Computed values

At the GFN1-xTB (tight binding) level, GaAl4PAs4 in R3m ([1-100], [11-20] shear strain component = +2.25%) shows an energy relative to the unstrained cell of 1.183 meV/atom and a shear stress of 0.764 GPa.
At the DFT-r2SCAN level, olivine-type NaErGeO4 (for T = 600 K) shows a lattice thermal conductivity (a) of 2.1 W/(m K), a lattice thermal conductivity (b) of 3.1 W/(m K) and a lattice thermal conductivity (c) of 2.3 W/(m K).
According to HSE06+SOC, holes in Cu2SiO3 in Cmc21 has a Seebeck coefficient at 600 K (doping 1e+18 per cm³) of 735 μV/K, a Seebeck coefficient at 600 K (doping 1e+19 per cm³) of 537 μV/K, a Seebeck coefficient at 600 K (doping 1e+20 per cm³) of 343 μV/K and a Seebeck coefficient at 600 K (doping 1e+21 per cm³) of 177 μV/K.
According to r2SCAN+rVV10, C10H6BrN3S in P-1 has a bulk over shear modulus of 2.52, a longitudinal sound speed of 3.03 km/s, a transverse sound speed of 1.54 km/s, a mean sound speed of 1.73 km/s, a Debye temperature of 227 K and a minimum lattice thermal conductivity of 0.66 W/(m K).
At the r2SCAN+U+rVV10 level, RbAgMnCl4 in P21/m shows a net magnetic moment of 0.00 μB/atom.
At the DFT-r2SCAN level, RbMnRhAs2 in I-4m2 shows a nearest neighbours (Mn–As) of 2.45 Å, a nearest neighbours (Rh–As) of 2.45 Å and a nearest neighbours (Rb–As) of 3.56 Å.
At the DFT-r2SCAN level, Zr2Ga2Al in Fdd2 shows a states at the Fermi level per eV per atom of its element (Zr 4d) of 0.96, a states at the Fermi level per eV per atom of its element (Ga 4s) of 0.015, a states at the Fermi level per eV per atom of its element (Ga 4p) of 0.22 and a states at the Fermi level per eV per atom of its element (Al 3p) of 0.13.
At the r2SCAN+rVV10 level, triclinic NbS3 shows a lattice thermal conductivity along a at 300 K by the Boltzmann equation in r2SCAN of 14.85 W/(m K), a lattice thermal conductivity along b at 300 K by the Boltzmann equation in r2SCAN of 21.19 W/(m K), a lattice thermal conductivity along c at 300 K by the Boltzmann equation in r2SCAN of 1.80 W/(m K), a free path beyond which half of the heat is carried at 300 K by the Boltzmann equation in r2SCAN of 55.1 nm, a mean lattice thermal conductivity with one isotope of each element at 300 K by the Boltzmann equation in r2SCAN of 12.63 W/(m K) and a share of the heat-carrying phonons' scattering that is by four-phonon collisions at 300 K by the Boltzmann equation in r2SCAN of 11.2 %.
At the MEAM (force field) level, Mn2Fe2Ni3 in Imm2 shows a lowest optical phonon at the zone centre (negative if imaginary) of 80.00 cm⁻¹.
At the DFT-r2SCAN level, ScHfIr2 in I4/mmm shows a nearest neighbours (Hf–Ir) of 2.81 Å and a nearest neighbours (Sc–Ir) of 2.81 Å.
According to r2SCAN+U, Ca2NiTeO6 in P21/c has an isochoric specific heat at 298 K of 0.531 J/(g K).
At the r2SCAN+D3(BJ) level, C3HClTe3 in P21/c shows a density of 4.112 g/cm³, a mean distance to the nearest neighbour of 1.680 Å, a lattice constant a of 4.374 Å, a lattice constant b of 11.29 Å, a lattice constant c of 14.97 Å and a β of the conventional cell of 95.72 °.
According to DFT-r2SCAN, Cs3Sr2F7 in I4/mmm has a mean Bader basin volume (Cs) of 37.2 Å³, a mean Bader basin volume (Sr) of 16.3 Å³ and a mean Bader basin volume (F) of 18.2 Å³.
At the HSE06+BSE level, TeP2O6F2 in P-3 (-0.5% (0001) biaxial strain) shows a binding energy of the lowest direct exciton of 0.977 eV, an energy of the lowest bright exciton of 4.204 eV and a refractive index at 589 nm with excitons of 1.921.
At the r2SCAN shifted to the HSE06 gap level, CaAgScF6 in P42nm shows an onset of direct absorption at 1 per μm of 6.11 eV, a theoretical onset above band gap of 0.97 eV, an onset of direct absorption at 10 per μm of 6.52 eV, a direct absorption at 589 nm of 0.00 per μm and an efficiency of an ideal solar cell 0.5 μm thick by direct absorption of 0.0 %.
According to PET-MAD-S 1.6 (machine-learned potential), YAu2Si2 in I4/mmm (+2.25% shear strain between [110] and [001]) has a lowest optical phonon at the zone centre (negative if imaginary) of 36.85 cm⁻¹.